Formula; Symmetry; Theory; Result; measured
KPbB5O9; P2_1/c; DFT (r2SCAN); "shear modulus 23.6 GPa; Young's modulus 56.0 GPa; Poisson ratio 0.18; density 3.80 g/cm³; hydrostatic bulk modulus 26.2 GPa; universal anisotropy index 1.9"; -
La2NiRuB2N2; P-4m2; DFT (r2SCAN); "shear modulus 72.3 GPa; Young's modulus 190 GPa; Poisson ratio 0.32; density 7.52 g/cm³; hydrostatic bulk modulus 173 GPa; universal anisotropy index 0.35"; -
BaGa2SiS6; P1; DFT (r2SCAN); "shear modulus 19.9 GPa; Young's modulus 50.6 GPa; Poisson ratio 0.27; density 3.55 g/cm³; hydrostatic bulk modulus 36.2 GPa; universal anisotropy index 1.5"; BaGa2SiS6 (trigonal, R3): density = 3.622 g/cm³ (calculated from lattice parameters, X-ray)
ZnSn(BO3)2; R-3; DFT (r2SCAN); "shear modulus 77.5 GPa; Young's modulus 202 GPa; Poisson ratio 0.30; density 5.20 g/cm³; hydrostatic bulk modulus 163 GPa; universal anisotropy index 0.95"; -
Ir2In3 intermetallic; Immm; DFT (r2SCAN); "shear modulus 49.8 GPa; Young's modulus 134 GPa; Poisson ratio 0.34; density 12.7 g/cm³; hydrostatic bulk modulus 133 GPa; universal anisotropy index 0.74"; -
OsPt8Ga7Sn8; F-43m; DFT (r2SCAN); "shear modulus 29 GPa; Young's modulus 82 GPa"; -
SrNi2Si3 (strontium nickel silicide); Cmcm; DFT (r2SCAN); "shear modulus 59.8 GPa; Young's modulus 154 GPa; Poisson ratio 0.29; density 5.25 g/cm³; hydrostatic bulk modulus 123 GPa; universal anisotropy index 0.38"; -
Sr2Ir4Ga3Ge (strontium iridium gallium germanide); P-4m2; DFT (r2SCAN); "shear modulus 38.6 GPa; Young's modulus 105 GPa; Poisson ratio 0.36; density 10.7 g/cm³; hydrostatic bulk modulus 123 GPa; universal anisotropy index 0.21"; -
HfTa5Mo6; Immm; r2SCAN+rVV10; "shear modulus 66 GPa; Young's modulus 181 GPa"; -
LuB2C; Pbam; DFT (r2SCAN); "shear modulus 161 GPa; Young's modulus 378 GPa; Poisson ratio 0.18; density 8.59 g/cm³; hydrostatic bulk modulus 186 GPa; universal anisotropy index 0.38"; -
Na4AgBr5 (sodium silver bromide); Immm; r2SCAN+rVV10; "shear modulus 13.8 GPa; Young's modulus 35.5 GPa; Poisson ratio 0.29; density 3.96 g/cm³; hydrostatic bulk modulus 28.1 GPa; universal anisotropy index 0.60"; -
Ni2NbAl intermetallic; P6_3/mmc; DFT (r2SCAN); "shear modulus 93.3 GPa; Young's modulus 241 GPa; Poisson ratio 0.29; density 7.35 g/cm³; hydrostatic bulk modulus 196 GPa; universal anisotropy index 0.16"; -
ordered Hf0.5Zr0.5P; P-3m1; DFT (r2SCAN); "shear modulus 87.7 GPa; Young's modulus 219 GPa; Poisson ratio 0.25; density 7.51 g/cm³; hydrostatic bulk modulus 146 GPa; universal anisotropy index 0.61"; -
VCuZn intermetallic; I4mm; DFT (r2SCAN); "shear modulus 65.5 GPa; Young's modulus 168 GPa; Poisson ratio 0.28; density 7.62 g/cm³; hydrostatic bulk modulus 127 GPa; universal anisotropy index 1.5"; -
Ba3AgSbO6; R-3c; DFT (r2SCAN); "shear modulus 37.5 GPa; Young's modulus 99.3 GPa; Poisson ratio 0.33; density 6.61 g/cm³; hydrostatic bulk modulus 94.7 GPa; universal anisotropy index 0.69"; -
LaMnNi2 intermetallic; R-3m; DFT (r2SCAN); "shear modulus 32.8 GPa; Young's modulus 86.8 GPa; Poisson ratio 0.32; density 7.01 g/cm³; hydrostatic bulk modulus 82.2 GPa; universal anisotropy index 0.99"; -
SrCaAuP (strontium calcium gold phosphide); F-43m; DFT (r2SCAN); "shear modulus 26.9 GPa; Young's modulus 69.1 GPa; Poisson ratio 0.28; density 6.00 g/cm³; hydrostatic bulk modulus 53.5 GPa; universal anisotropy index 1.6"; -
Sc7Au2Te2; Imm2; DFT (r2SCAN); "shear modulus 39.5 GPa; Young's modulus 102 GPa; Poisson ratio 0.29; density 6.31 g/cm³; hydrostatic bulk modulus 79.0 GPa; universal anisotropy index 0.36"; -
potassium hypochromate; Fmm2; r2SCAN+U; "shear modulus 18.5 GPa; Young's modulus 47.2 GPa; Poisson ratio 0.28; density 2.81 g/cm³; hydrostatic bulk modulus 34.1 GPa; universal anisotropy index 0.88"; -
KFeBP2O8(OH); P2_1/c; r2SCAN+U; "shear modulus 27.0 GPa; Young's modulus 66.4 GPa; Poisson ratio 0.23; density 2.86 g/cm³; hydrostatic bulk modulus 31.5 GPa; universal anisotropy index 3.3"; KFeBP2O8(OH) (triclinic, P-1): density = 3.031 g/cm³ (single crystal, calculated from X-ray cell)
Ca3Al; Pnma; DFT (r2SCAN); "shear modulus 14.4 GPa; Young's modulus 36.3 GPa; Poisson ratio 0.26; density 1.75 g/cm³; hydrostatic bulk modulus 23.3 GPa; universal anisotropy index 1.6"; Ca3Al (amorphous): density = 1.8 g/cm³
MgPd4In3 intermetallic; I4/mmm; DFT (r2SCAN); "shear modulus 37.5 GPa; Young's modulus 102 GPa; Poisson ratio 0.37; density 9.67 g/cm³; hydrostatic bulk modulus 127 GPa; universal anisotropy index 2.6"; -
SrRh4As3 (strontium rhodium arsenide); P4/mmm; DFT (r2SCAN); "shear modulus 49.4 GPa; Young's modulus 129 GPa; Poisson ratio 0.30; density 8.28 g/cm³; hydrostatic bulk modulus 99.1 GPa; universal anisotropy index 1.1"; -
MgNi5P2 (magnesium nickel phosphide); Immm; DFT (r2SCAN); "shear modulus 68.6 GPa; Young's modulus 181 GPa; Poisson ratio 0.32; density 6.52 g/cm³; hydrostatic bulk modulus 161 GPa; universal anisotropy index 0.52"; -
KSbS2; C2/c; r2SCAN+rVV10; "shear modulus 9 GPa; Young's modulus 24 GPa"; -
PdRuO2; P21/m; DFT (r2SCAN); "shear modulus 54 GPa; Young's modulus 148 GPa"; -
Sr15Ta8MoO24N8; P1; DFT (r2SCAN); "shear modulus 65 GPa; Young's modulus 165 GPa"; -
YSc5Ga3; P63/mcm; DFT (r2SCAN); "shear modulus 43.8 GPa; Young's modulus 109 GPa; Poisson ratio 0.25; density 4.54 g/cm³; hydrostatic bulk modulus 71.6 GPa; universal anisotropy index 0.43"; -
UReB4 (uranium rhenium boride); Cmmm; DFT (r2SCAN); "shear modulus 219 GPa; Young's modulus 511 GPa; Poisson ratio 0.17; density 12.6 g/cm³; hydrostatic bulk modulus 254 GPa; universal anisotropy index 0.12"; -
Fe2CuSn2 intermetallic; Pmma; DFT (r2SCAN); "shear modulus 55 GPa; Young's modulus 139 GPa"; -
Ir2B (iridium boride); P6_3/mmc; DFT-PBEsol; "shear modulus 93 GPa; Young's modulus 255 GPa"; -
Fe13Ge2 (iron germanide); P-1; DFT (r2SCAN); "shear modulus 75 GPa; Young's modulus 196 GPa"; -